Calculated properties

AlB2-type yttrium diboride in P6/mmm, under 12 GPa pressure / DFT (PBEsol) / mean density of states in a window of roughly ±0.2 eV centred on EF: 0.348 states/eV per atom / average Fermi velocity: 5.724 10⁵ m/s / ħω_p (directional average): 5.436 eV / unscreened plasma energy in the basal plane: 5.701 eV / unscreened plasma frequency along c: 4.862 eV / orientation-averaged ρλ product: 10.65 10⁻¹⁶ Ω m²
hexagonal KBOS in P6̄ / DFT (LDA) / net magnetization: 0.0 μB per atom